Computed values

Crystal & Symmetry & System & Functional & Mean IS (vs. EuF3) [mm/s] \\
\hline
EuMoON2 & P1, No. 1 & Eu-151 Mossbauer data & r2SCAN & -8.1 \\
Eu3Mn2CmO8 & Amm2 & 151Eu Mössbauer spectrum & r2SCAN & -7.5 \\